compound, symmetry, case, method, remark, result
NiIr5, Cmmm, -, r2SCAN, -, real relative permittivity (n² − k²) at 633 nm -26; ε_2 at 633 nm 39
Rb2Zn2TeO6, "C2/m, no. 12", -, HSE06, -, theoretical bandgap energy 3.9 eV
CoPdO3, R3c, -, PET-OMAD-S (machine-learned potential), -, single-crystal elastic constant C44 74.86 GPa; Poisson's ratio (Hill) 0.361; longitudinal sound speed in the polycrystalline material 6.685 km/s; transverse sound velocity v_t of the polycrystalline aggregate 3.116 km/s; θ_D from the mean sound velocity 489.9 K
BiScS3, "P21/m, no. 11", Sn dopant on a Bi site (Sn(Bi)), HSE06, further charges may be stable, (+1/-1) thermodynamic transition level above the valence band edge 0.88 eV; (+1/-1) thermodynamic transition level below the conduction band edge 0.94 eV
InNbO3, "R-3, no. 148", -, r2SCAN, -, theoretical direct band gap 1.53 eV
Cs2InBiI6, R3, -, PBEsol, -, m_e* 0.12 m_0
tin disulfide, "Fd-3m, no. 227", interstitial H atom (H(i)), HSE06, -, (+1/0) thermodynamic transition level above the valence band edge 2.03 eV; (+1/0) thermodynamic transition level below the conduction band edge 0.04 eV
chalcopyrite AgInS2, I-42d, S on In's site, r2SCAN with HSE06 band edges, -, unpaired electron count at charge +1 0.00; unpaired electron count at charge 0 1; unpaired electron count at charge -1 0.00